Simulation summary

| compound | symmetry | case | method | bulk modulus K [GPa] |
|---|---|---|---|---|
| HfAg<sub>2</sub>In intermetallic | F-43m, #216 | - | PET-OMAD-S (machine-learned potential) | 106 |
| Zr<sub>3</sub>Pd<sub>2</sub>CuZn<sub>3</sub> intermetallic | P-62m, #189 | - | DFT (r2SCAN) | 136 |
| YNi<sub>2</sub>SiGe | Pma2, #28 | m/n superlattice, m = 2, n = 2 | MACE-MPA-0 (machine-learned potential) | 119 |
| parakeldyshite (Na<sub>2</sub>ZrSi<sub>2</sub>O<sub>7</sub>) | P-1, #2 | - | DFT (r2SCAN) | 60 |